Calculated properties

r2SCAN predicts that Hf4AlC2O (P-6m2) has an energy above hull of 80 meV/atom, a cohesive energy of 7.22 eV/atom, a states at Fermi level of 0.28 per eV per atom, an unenhanced Sommerfeld coefficient of 5.28 mJ/(mol K²), a density of 11.3 g/cm³ and a formation energy with spin-orbit coupling of -1.329 eV/atom.
PBEsol+DMFT gives the (10-11) surface of hexagonal FeGe (P6/mmm) (4.8 Å film) an electronic heat capacity coefficient γ of 31.88 mJ/(mol K²).
r2SCAN gives rhombohedral Ba3AgSbO6 (R-3c) a vibrational entropy (50 K) of 40 J/(mol K), a vibrational entropy (100 K) of 110 J/(mol K), a vibrational entropy (200 K) of 227 J/(mol K), a vibrational entropy (298 K) of 315 J/(mol K), a vibrational entropy (600 K) of 491 J/(mol K) and a vibrational entropy (1000 K) of 627 J/(mol K).
r2SCAN gives hexagonal NdNiIn (P-62m) an energy above hull of 4 meV/atom, a states at Fermi level of 0.95 per eV per atom, an unenhanced Sommerfeld coefficient of 6.75 mJ/(mol K²) and a density of 8.23 g/cm³.
r2SCAN predicts that Y3PdIn3Ge2 (P-62m) has an energy above hull of 6 meV/atom, a cohesive energy of 4.29 eV/atom, a states at Fermi level of 0.43 per eV per atom, an unenhanced Sommerfeld coefficient of 9.18 mJ/(mol K²) and a density of 7.16 g/cm³.
r2SCAN+rVV10 gives triclinic (UO2)2(C2O4)(OH)2·2H2O (P-1) a vibrational entropy (50 K) of 40 J/(mol K), a vibrational entropy (100 K) of 112 J/(mol K), a vibrational entropy (200 K) of 251 J/(mol K), a vibrational entropy (298 K) of 363 J/(mol K), a vibrational entropy (600 K) of 623 J/(mol K) and a vibrational entropy (1000 K) of 851 J/(mol K).
r2SCAN predicts that orthorhombic La5Ir2Sn2 (Cmce) has an energy above hull of 107 meV/atom, a cohesive energy of 5.25 eV/atom, a states at Fermi level of 0.76 per eV per atom, an unenhanced Sommerfeld coefficient of 16.11 mJ/(mol K²), a density of 8.15 g/cm³ and a formation energy with spin-orbit coupling of -0.748 eV/atom.
r2SCAN+U gives orthorhombic InTi2F8 (Immm) an energy above hull of 141 meV/atom, a states at Fermi level of 0.16 per eV per atom, an unenhanced Sommerfeld coefficient of 4.2 mJ/(mol K²) and a density of 3.28 g/cm³.
PET-OMAD-S (machine-learned potential) gives L10 VPt an entropy at 298.15 K of 62.44 J/(mol K).
r2SCAN gives triclinic AuInSn (P-1) an energy above hull of 85 meV/atom, a cohesive energy of 3.15 eV/atom, a states at Fermi level of 0.29 per eV per atom, an unenhanced Sommerfeld coefficient of 2.01 mJ/(mol K²), a density of 10 g/cm³ and a formation energy with spin-orbit coupling of -0.126 eV/atom.
r2SCAN predicts that rhombohedral copper aluminium diselenide (CuAlSe2) (R3m) has an isochoric heat capacity (50 K) of 32.8 J/(mol K), an isochoric heat capacity (100 K) of 61.2 J/(mol K), an isochoric heat capacity (200 K) of 84.8 J/(mol K), an isochoric heat capacity (298 K) of 92.4 J/(mol K), an isochoric heat capacity (600 K) of 97.6 J/(mol K) and an isochoric heat capacity (1000 K) of 99.2 J/(mol K).
r2SCAN+rVV10 predicts that orthorhombic La3SiTe2 (Immm) has an energy above hull of 15 meV/atom, a cohesive energy of 5.31 eV/atom, a states at Fermi level of 0.37 per eV per atom, an unenhanced Sommerfeld coefficient of 5.28 mJ/(mol K²), a density of 5.91 g/cm³ and a formation energy with spin-orbit coupling of -1.558 eV/atom.